DFT results

Within r2SCAN shifted to the HSE06 gap, AlPSeS3 in P1 is found to have a n_∞ of 2.28, an ε_∞ of 5.20, a refractive index at 589 nm of 2.38, a birefringence in the long-wavelength limit of 0.088, a birefringence at 589 nm of 0.097 and an Abbe no. of 18.
BaSrMgP2 in Cmc21 was studied in r2SCAN+rVV10 shifted to the HSE06 gap, where its n_∞ equals 2.71, its ε_∞ equals 7.36, its refractive index at 589 nm equals 3.20, its birefringence in the long-wavelength limit equals 0.061, its birefringence at 589 nm equals 0.129 and its direct-transition absorption onset at α = 1 × 10⁴ cm⁻¹ equals 2.07 eV.
bismuth(III) azide in P-1 was studied in r2SCAN shifted to the HSE06 gap+SOC, where its n_∞ equals 2.34, its ε_∞ equals 5.49, its refractive index at 589 nm equals 2.54, its birefringence in the long-wavelength limit equals 0.397, its birefringence at 589 nm equals 0.465 and its direct-transition absorption onset at α = 1 × 10⁴ cm⁻¹ equals 2.74 eV.
Within r2SCAN+U+rVV10 shifted to the HSE06 gap, KTlMn2Cl6 in C2/c is found to have a n_∞ of 1.74, an ε_∞ of 3.02, a refractive index at 589 nm of 1.77, a birefringence in the long-wavelength limit of 0.031, a birefringence at 589 nm of 0.033 and an Abbe no. of 32.
C14H17N5O in P-1 was studied in r2SCAN+rVV10 shifted to the HSE06 gap, where its n_∞ equals 1.80, its ε_∞ equals 3.25, its refractive index at 589 nm equals 1.88, its birefringence in the long-wavelength limit equals 0.487, its birefringence at 589 nm equals 0.602 and its Abbe no. equals 11.
Na2PbGeBr6 in R3 was studied in r2SCAN+rVV10 shifted to the HSE06 gap, where its n_∞ equals 2.12, its ε_∞ equals 4.51, its refractive index at 589 nm equals 2.26, its birefringence in the long-wavelength limit equals 0.008, its birefringence at 589 nm equals 0.009 and its Abbe no. equals 10.
Within r2SCAN+U shifted to the HSE06 gap, UP2O7 in P1 is found to have a n_∞ of 1.60, an ε_∞ of 2.57, a refractive index at 589 nm of 1.62, a birefringence in the long-wavelength limit of 0.007, a birefringence at 589 nm of 0.008 and an Abbe no. of 47.
GaMoSbO6 in P42nm was studied in r2SCAN shifted to the HSE06 gap, where its n_∞ equals 2.22, its ε_∞ equals 4.95, its refractive index at 589 nm equals 2.68, its birefringence in the long-wavelength limit equals 0.181, its birefringence at 589 nm equals 0.313 and its direct-transition absorption onset at α = 1 × 10⁴ cm⁻¹ equals 2.00 eV.
C13H13ClN2OS in P-1 was studied in r2SCAN+rVV10 shifted to the HSE06 gap, where its n_∞ equals 1.81, its ε_∞ equals 3.27, its refractive index at 589 nm equals 1.88, its birefringence in the long-wavelength limit equals 0.292, its birefringence at 589 nm equals 0.384 and its Abbe no. equals 13.
YAg3Sc2Te6 in C2/m was studied in r2SCAN+rVV10 shifted to the HSE06 gap, where its n_∞ equals 3.24, its ε_∞ equals 10.5, its refractive index at 589 nm equals 4.24, its birefringence in the long-wavelength limit equals 0.154, its birefringence at 589 nm equals 0.591 and its direct-transition absorption onset at α = 1 × 10⁴ cm⁻¹ equals 1.74 eV.
Ag2SnTeSe2 in Cmc21 was studied in r2SCAN+rVV10 shifted to the HSE06 gap, where its n_∞ equals 3.11, its ε_∞ equals 9.66, its refractive index at 589 nm equals 3.05, its birefringence in the long-wavelength limit equals 0.097, its birefringence at 589 nm equals 0.406 and its direct-transition absorption onset at α = 1 × 10⁴ cm⁻¹ equals 0.77 eV.
Within r2SCAN+rVV10 shifted to the HSE06 gap, KPbAlCl6 in P312 is found to have a n_∞ of 1.77, an ε_∞ of 3.14, a refractive index at 589 nm of 1.81, a birefringence in the long-wavelength limit of 0.072, a birefringence at 589 nm of 0.080 and an Abbe no. of 30.
Within r2SCAN shifted to the HSE06 gap, Gd3VO7 in C2221 is found to have a n_∞ of 2.26, an ε_∞ of 5.11, a refractive index at 589 nm of 2.39, a birefringence in the long-wavelength limit of 0.056, a birefringence at 589 nm of 0.072 and an Abbe no. of 11.
Within r2SCAN+U shifted to the HSE06 gap, Ni2Fe3P6TeO24 in R3 is found to have a n_∞ of 1.85, an ε_∞ of 3.41, a refractive index at 589 nm of 1.93, a birefringence in the long-wavelength limit of 0.021, a birefringence at 589 nm of 0.048 and a direct-transition absorption onset at α = 1 × 10⁴ cm⁻¹ of 2.68 eV.
Within r2SCAN shifted to the HSE06 gap+SOC, IrTe6Br3 in R-3c is found to have a n_∞ of 3.36, an ε_∞ of 11.3, a refractive index at 589 nm of 4.51, a birefringence in the long-wavelength limit of 0.331, a birefringence at 589 nm of 0.678 and a direct-transition absorption onset at α = 1 × 10⁴ cm⁻¹ of 1.61 eV.
Within r2SCAN+rVV10 shifted to the HSE06 gap, Tl2TcBr5Cl in I4mm is found to have a n_∞ of 2.30, an ε_∞ of 5.29, a refractive index at 589 nm of 2.49, a birefringence in the long-wavelength limit of 0.013, a birefringence at 589 nm of 0.017 and a direct-transition absorption onset at α = 1 × 10⁴ cm⁻¹ of 2.73 eV.